Calculated properties

Q: What does r2SCAN shifted to the HSE06 gap give for CsCuBe₂F₈ (R3̄)?
A: The no(589 nm) is 1.58 and the c-axis refractive index at 589 nm is 1.63.

Q: What does DFT-r2SCAN give for CaZn₁₀Ga₂ (Fmmm)?
A: The unscreened plasma frequency is 5.81 eV, the rms band velocity at the Fermi level is 9.55 ×10⁵ m/s, the bulk resistivity × electron mean free path is 15.1 ×10⁻¹⁶ Ω m², the lowest plasma frequency ωp is 5.09 eV, the largest principal plasma frequency is 6.94 eV and the ρ0λ along the best axis is 11.3 ×10⁻¹⁶ Ω m².

Q: What does r2SCAN with HSE06 band edges give for substitutional Al on the Zr site in Sr₂Zr₃O₈ (C2/m) (site 2a at 0 0 0, in the growth that favours it most) (remark: further charges may be stable)?
A: The formation energy ΔEf with the Fermi level at the center of the bandgap is 0.77 eV.

Q: What does DFT-r2SCAN give for NbPd₃Pt₄ (I4/mmm)?
A: The ε2 at 3 eV excluding the intraband (Drude) term is 20 and the ε2 at 5 eV excluding the intraband (Drude) term is 5.1.

Q: What does r2SCAN+U give for Mn₇(HPO₄)₄(PO₄)₂ (P1̄)?
A: The distance to the convex hull is 0.0 meV per atom and the density is 3.51 g/cc.

Task: estimate the r2SCAN with HSE06's shift result for amorphous Ta₀.₅₇Hf₀.₂₃Nb₀.₂O₂.₃₈₅ (remark: a learned potential made the glass).
Answer: calculated E_Tauc 4.303 eV and refractive index n at λ = 633 nm 2.149

Q: What does DFT-r2SCAN give for CaLa₂Zn (P4/mmm) (-0.8% biaxial strain in the (100) plane)?
A: The minimum optical phonon frequency ω_min at the Γ point (imaginary modes negative) is 70.09 cm-1.

Task: estimate the r2SCAN+rVV10 result for CuInS₂(110) (I4̄2d) deposited on Ga₂AsP(112) (P4̄m2) [zincblende (110)], lattice match 2.
Answer: interfacial work of separation 1.54 J m-2, d_min across the interface 2.24 Å and dipole at the interface 0.04 eV

Task: estimate the DFT-r2SCAN result for ThCr2Si2-type YIr₂Si₂.
Answer: formation energy -1.2 eV atom⁻¹

Task: estimate the DFT-r2SCAN result for PrPdSn (P6̄2m) (remark: 4f moments left out).
Answer: total magnetic moment per atom 0.0 Bohr magnetons per atom

Q: What does HSE06 with spin-orbit coupling give for AgZn2GaSe4 (I-42m)?
A: The calculated E_gap is 1.8 eV.

Q: What does DFT-r2SCAN give for the ScPdGa (101) surface (Pnma) (outermost layer Pd, subsurface Sc₂Ga)?
A: The vertical relaxation of surface palladium (negative towards the centre of the slab) is -0.60 Å.